DFT results

Compound & Symmetry & System & Method & Theoretical band gap [eV] \\
\hline
gallium aluminum arsenide (GaAl2As3) & P3m1, No. 156 & under biaxial strain of +1.2% in the (0001) plane & DFT-HSE06 & 1.85 \\